First-principles data

Compound; Space group; Case; Theory; Remark; Result
MgIn3Ga; #2; -; r2SCAN; -; "width of the energy range where the principal components of Re ε differ in sign 0.00 eV; average interband dielectric loss factor ε″ over the 800–2500 nm band 92"
BaLa2Ni3Sn6; Cmcm; (191) surface, slab: large; r2SCAN; -; "E_ads(H) from r2SCAN -0.24 eV; adsorption energy of CO calculated with the r²SCAN functional -1.91 eV; atomic hydrogen adsorption energy minus CO adsorption energy from the r²SCAN meta-GGA 1.67 eV"
amorphous AsTeSe (atomic ratio As:Te:Se = 6:7:87); -; -; r²SCAN+rVV10; "a learned potential made the glass; this method failed its lab check; its conductivities tend to be low"; "κ_AF(300 K) 0.127 W m⁻¹ K⁻¹; thermal diffusivity a (T = 300 K) 0.101 mm²/s"
MnCr2Se4; #12; -; r2SCAN; -; "Mn 3d electron count per atom (filled states) 5.3; occupied Mn 3d band center relative to the valence band maximum -3.27 eV; Cr 3d electron count per atom (filled states) 4.7; occupied Cr 3d band center relative to the valence band maximum -2.34 eV; Se 4p electron count per atom (filled states) 4.7; occupied Se 4p band center relative to the valence band maximum -3.14 eV"
Ta4Pt5Zn; #123; -; r2SCAN; -; "C11 466 GPa; C12 108 GPa; C13 170 GPa; C33 393 GPa; C44 141 GPa; C66 58.3 GPa"
AgCuAl2Te4; #121; Si-on-Al substitution; HSE06; -; "(+/0) level relative to the valence band maximum 0.92 eV; (+/0) level's depth below the conduction band minimum 0.57 eV; (0/-) level relative to the valence band maximum 1.20 eV; (0/-) level's depth below the conduction band minimum 0.29 eV"
BaSnRuO6; #163; -; r2SCAN; -; "mean Bader charge on barium atoms 1.71 e; mean Bader charge on tin atoms 2.54 e; mean Bader charge on ruthenium atoms 2.26 e; mean Bader charge on oxygen atoms -1.08 e"
SnTe; #62; -; rVV10; -; lowest ω_opt(Γ) (< 0 if imaginary) 14.14 cm⁻¹
LaNi2Ag3; P6/mmm; -; r2SCAN; -; "EFG tensor eigenvalue V_zz for La 9.40 ×10²¹ V/m²; EFG asymmetry parameter η at the La site 0.00; La quadrupolar coupling magnitude 46.8 MHz; highest zero-field quadrupole resonance frequency of the La nuclei 10.0 MHz; EFG tensor eigenvalue V_zz for Ni -1.11 ×10²¹ V/m²; EFG asymmetry parameter η at the Ni site 0.00"
LiTl3Cr2Cl9; P-3m1; -; r²SCAN+U; -; occupied Cl 3p band center relative to the valence band maximum -3.41 eV
Sr2Ir3ZnSi4; #115; -; r2SCAN; -; B_0 130 GPa
HfPdIn; #189; -; r2SCAN; -; DOS(E_F) (with SOC) 0.37 per eV per atom
RbMnZrF7; #63; -; r²SCAN+U and HSE06; has imaginary modes; low-frequency dielectric constant 8.3
Zr4Nb2C3Sb3; #15; -; r2SCAN; -; g(E_F) 0.48 per eV per atom
amorphous Ta0.8Ti0.2O2.4 on Si; -; -; dielectric-dependent PBE0; "a learned potential made the glass; this method failed its lab check"; theoretical E_g (insulator) 5.441 eV
MgMn4Si8O22; P1; -; r²SCAN+U; -; "average Bader volume of Mg 5.2 Å³; average Bader volume of Mn 9.6 Å³; average Bader volume of Si 2.8 Å³; average Bader volume of O 15.6 Å³"
amorphous GeTeSe (atomic ratio Ge:Te:Se = 24:44:32); -; -; r²SCAN+rVV10; "a learned potential made the glass; its conductivities tend to be high"; "glass-limit thermal conductivity at 300 K from Cahill's formula 0.24 W m⁻¹ K⁻¹; high-temperature k_min from the Cahill model 0.24 W m⁻¹ K⁻¹; longitudinal sound velocity 2.19 km s⁻¹; transverse sound speed c_T 1.18 km s⁻¹"
Mg2ZnBN3; #194; -; HSE06; -; formation energy per atom -0.74 eV per atom
MoPO5; #15; at 6 GPa; N12; -; magnetic moment 0.14 μB per atom
ZrPd2; #139; -; r2SCAN; -; "TCR at 300 K 0.35 % per K; 77 K resistivity 3.0 micro-ohm cm; 8 nm wire resistivity at 300 K along the best of three axes 27 micro-ohm cm; current-weighted carrier mean free path ℓ (300 K) 9.7 nm; Drude relaxation time at 300 K 15 fs; Wiedemann–Franz estimate of κ_e at T = 300 K 46 W m⁻¹ K⁻¹"
In3HfF7; #8; -; r2SCAN; -; formation energy per atom -2.82 eV per atom
Ru2CrAl; #123; -; r2SCAN; -; "plasma energy 3.42 eV; √⟨v_F²⟩ 2.43 ×10⁵ m/s; electrical resistivity times electron MFP 12.2 ×10⁻¹⁶ Ω m²; minimum unscreened plasma frequency 3.20 eV; plasma frequency along the direction where it is highest 3.81 eV; figure of merit ρλ along the optimal transport axis 9.86 ×10⁻¹⁶ Ω m²"
BaMg5Si3; #63; -; r2SCAN; -; theoretical VBM–CBM gap 0.00 eV
CaMg2AsSb(11-20); #156; 9.0 Å film; HSEsol; -; theoretical min. direct gap 1.694 eV